Simulation summary

At the DFT-PBEsol level, Ni$_6$TaV in Pmm2, no. 25 (1 + 1 superlattice) shows a formation energy of -0.31 eV/atom.